Computed values

Crystal  Symmetry  Theory  Remark  Result
BaCu2O3  Cmmm  r2SCAN-L  -  unit cell volume (Z = 2) 180.4 Å³
shandite Ni3Pb2S2  -  r²SCAN  -  unit cell volume (hexagonal axes) 373.6 Å³; number of formula units Z 3
breithauptite (nickel antimonide)  P6_3/mmc  DFT-LDA  -  cell volume 65.16 Å³; number of formula units Z 2; volume per atom 16.29 Å³
Ag2InGa  P4/mmm  SevenNet-0 (machine-learned potential)  doubtful: it relaxed to a cell whose proportions differ from the given one's by over 8%  unit-cell volume 77.65 Å³; number of atoms in the cell 4
Cs3InH6  I4/m  r²SCAN  -  unit cell volume 435.6 Å³; number of atoms in the cell 20
Nb3PtSi4  Pm  MACE-MPA-0 (machine-learned potential)  -  unit cell volume (Z = 1) 121.7 Å³
face-centered cubic yttrium  -  r²SCAN  -  unit cell volume 132.4 Å³; number of atoms in the cell 4
ScIrSi2  Pnma  GGA-PBE  -  cell volume V (Z = 4) 246.9 Å³
HfV3O9  Cc  r2SCAN+U  -  volume of the unit cell (52 atoms) 710.3 Å³; volume per atom 13.66 Å³
Cs2NaVS4  Fddd  r2SCAN+rVV10  -  conventional cell volume (64 atoms) 2101 Å³
LiMg2InTe4  Pmn2_1  r2SCAN+rVV10  -  unit cell volume 530.2 Å³; number of formula units Z 2; volume per atom 33.14 Å³
Li2SrTa2S7  I4/mmm  MACE-MPA-0 (machine-learned potential)  doubtful: it relaxed to a cell whose proportions differ from the given one's by over 8%  conventional cell volume (Z = 2) 524.3 Å³